Simulation summary

| crystal | symmetry | system | theory | result |
|---|---|---|---|---|
| Sr3C14O3 | #2 | - | r2SCAN+rVV10 | energy barrier for interlayer sliding 0.64 meV/Å^2; sliding energy barrier (higher value if there are two interlayer gaps) 0.64 meV/Å^2 |
| indium aluminum oxide (InAlO3) | #62 | Vac(O) | r2SCAN+rVV10, against HSE06's band edges | depth of the donor charge transition level from the CBM 1.31 eV; energy separation between the deepest defect level and the nearest band edge 1.61 eV; defect emission peak energy 1.60 eV; classical barrier for nonradiative carrier capture 0.54 eV |